formula; space group; functional; enthalpy of formation [eV atom⁻¹]
tetragonal LiSn3; I-42d, tetragonal; HSE06+D3; -0.05